DFT results

bixbyite indium oxide (space group Ia-3, #206), point defect C_O by r2SCAN (remark: at or just beyond a band edge in HSE06) -> E(2+/−) - E_VBM 1.87 eV
MgHgSn2As4 (space group I-4), Sn vacancy, site 2d at 0 0.5 0.75 by r2SCAN+rVV10 with HSE06 band edges -> E(2+/0) - E_VBM 0.05 eV, E_CBM - E(2+/0) 0.40 eV
orthorhombic Ba2Ga6O11 (space group Pnnm, #58), point defect C_O, site 8h at 0.14 0.95 0.16 by r2SCAN with HSE06 band edges (remark: further charges may be stable) -> E(−/2−) - E_VBM 4.04 eV, E_CBM - E(−/2−) 0.50 eV
monoclinic Sr2In2O5 (space group C2/m, #12), point defect In_i by r2SCAN with HSE06 band edges -> E(+/0) - E_VBM 3.01 eV, E_CBM - E(+/0) 0.02 eV
rhombohedral Te4O9 (space group R-3, #148), point defect N_O, site 18f at 0.03 0.77 0.55 by HSE06 (remark: further charges may be stable) -> E(3+/2+) - E_VBM 0.65 eV, E_CBM - E(3+/2+) 2.92 eV, E(2+/+) - E_VBM 1.35 eV, E_CBM - E(2+/+) 2.22 eV, E(+/−) - E_VBM 1.54 eV, E_CBM - E(+/−) 2.03 eV
titanite (calcium titanium silicate) (space group C2/c, #15), point defect Li_Ca by HSE06 -> E(0/−) - E_VBM 1.20 eV, E_CBM - E(0/−) 3.49 eV
C12H18Al2Cl6S2 (space group C2/c), H vacancy by HSE06 -> E(+/0) - E_VBM 0.10 eV, E_CBM - E(+/0) 5.10 eV, E(0/−) - E_VBM 4.35 eV, E_CBM - E(0/−) 0.84 eV
tetragonal B2CS (space group I-42d, #122), point defect H_i by DD-RSH-CAM -> E(+/−) - E_VBM 1.57 eV, E_CBM - E(+/−) 0.74 eV
Al20La20O60 glass, point defect C_O, mean over sites by HSE06 (remark: this method failed its lab check; a learned potential made the glass) -> E(+/2−) - E_VBM 3.62 eV, E_CBM - E(+/2−) 1.65 eV
diamond-cubic Ge (space group Fd-3m), As on Ge's site next to S on Ge's site by r2SCAN (remark: at or just beyond a band edge in HSE06) -> E(+/−) - E_VBM 0.60 eV
tetragonal CdBeS2 (space group I-42d, #122), point defect N_S by r2SCAN with HSE06 band edges -> E(2+/+) - E_VBM 0.34 eV, E_CBM - E(2+/+) 3.19 eV, E(+/0) - E_VBM 0.49 eV, E_CBM - E(+/0) 3.04 eV, E(0/−) - E_VBM 0.68 eV, E_CBM - E(0/−) 2.84 eV
hexagonal BiTa7O19 (space group P-6c2, #188), point defect Ti_Ta, site 12l at 0.03 0.33 0.16 by HSE06 -> E(3+/2+) - E_VBM 0.60 eV, E_CBM - E(3+/2+) 3.82 eV
GaAl3N4 (space group Pm), Mg on Ga's site by HSE06 (remark: further charges may be stable) -> E(0/−) - E_VBM 0.69 eV, E_CBM - E(0/−) 4.24 eV
orthorhombic cobalt sulfarsenide (CoAsS) (space group Pmn21, #31), point defect N_S by r2SCAN with HSE06 band edges -> E(0/−) - E_VBM 0.01 eV, E_CBM - E(0/−) 0.80 eV
O66.67Sn33.33 glass, point defect Ta_Sn, mean over sites by HSE06 (remark: this method failed its lab check; a learned potential made the glass; only 1 of 6 sites gave a value) -> E(+/0) - E_VBM 2.79 eV, E_CBM - E(+/0) -0.49 eV, E(0/−) - E_VBM 2.76 eV, E_CBM - E(0/−) -0.47 eV, E(+/−) - E_VBM 2.78 eV, E_CBM - E(+/−) -0.48 eV
β-silicon nitride (space group P63/m, #176), H_i-Vac_N complex by PBE0 -> E(2−/3−) - E_VBM 6.07 eV